Computed values

SrAu2O2 (space group I41/amd) by r2SCAN → formation energy relative to the convex hull 158 meV atom⁻¹, cohesion energy 4.10 eV/atom, ρ_calc 9.73 g/cm^3, formation energy per atom including spin-orbit coupling -1.223 eV/atom
hexagonal BaCaAs₂ (space group P6̄m2, hexagonal) by r2SCAN+rVV10 → formation energy relative to the convex hull 2 meV atom⁻¹, cohesion energy 3.94 eV/atom, ρ_calc 4.37 g/cm^3